fluorite-type PtIn2, uniaxial strain ε = +2.25% along [110] by r²SCAN → lowest optical-branch frequency at the BZ center (negative for an imaginary mode) 129.3 cm-1
CaZn5O6 (P31m) by GGA-PBEsol → lowest optical-branch frequency at the BZ center (negative for an imaginary mode) 93.71 cm-1
ReMoSSe3 (P3m1) by r2SCAN+D3(BJ) → lowest optical-branch frequency at the BZ center (negative for an imaginary mode) 27.48 cm-1
B5PAsSb3 (R3m), +1.5% biaxial strain parallel to (10-10), zero out-of-plane strain by GGA-PBEsol → lowest optical-branch frequency at the BZ center (negative for an imaginary mode) 68.97 cm-1
Sc2O2Se (P-3m1), -3% uniaxial strain along [0001] by r²SCAN → lowest optical-branch frequency at the BZ center (negative for an imaginary mode) 163.7 cm-1
TiCu3 (Pmmn), uniaxial strain ε = -1% along [010] by r²SCAN → lowest optical-branch frequency at the BZ center (negative for an imaginary mode) 116.6 cm-1
Mg2GeSe4 (Fd-3m) by SevenNet-0+D3(BJ) (machine-learned potential) → lowest optical-branch frequency at the BZ center (negative for an imaginary mode) 61.13 cm-1
BaB2SiS6 (P1) by r²SCAN → lowest optical-branch frequency at the BZ center (negative for an imaginary mode) 81.56 cm-1, mean high-frequency relative permittivity 5.447, isotropically averaged refractive index n(λ → ∞) 2.334
In4Ga2As3Sb3 (P3m1) by r²SCAN → lowest optical-branch frequency at the BZ center (negative for an imaginary mode) 25.66 cm-1
SrAg4Sb2 (R-3m), uniaxial strain ε = +1% along [11-20] by r²SCAN → lowest optical-branch frequency at the BZ center (negative for an imaginary mode) 38.70 cm-1
MgTiGa2 (P4/mmm) by HSE03 → lowest optical-branch frequency at the BZ center (negative for an imaginary mode) 150.0 cm-1
SnGeS4 (I-4) by r²SCAN → lowest optical-branch frequency at the BZ center (negative for an imaginary mode) 86.79 cm-1